Calculated properties

crystal	space group	method	result
Ta$_{2}$CrF$_{12}$	P-1	r2SCAN+U+rVV10	chromium phonon band centre 239 cm^-1; tantalum phonon band centre 175 cm^-1; fluorine phonon band centre 319 cm^-1
pyrite-type MgSe2	Pa-3	DFT-r2SCAN	magnesium phonon band centre 220 cm^-1; selenium phonon band centre 145 cm^-1